DFT results

Within HSE12, MgBeAsH in P3m1 is found to have a conventional cell volume (4 atoms) of 51.47 Å³ and a volume per atom of 12.87 Å³.
Within r2SCAN, CaPbZr2O6 in Pmm2 is found to have a cell volume V (10 atoms) of 143.9 Å³.
GaScBN$_3$ in Amm2 was studied in rVV10, where its unit cell volume (24 atoms) equals 280.6 Å³ and its volume per atom equals 11.69 Å³.
Within PBEsol, AgGeP in R3m is found to have a conventional cell volume (hexagonal axes) of 194.7 Å³ and a number of atoms in the cell of 9.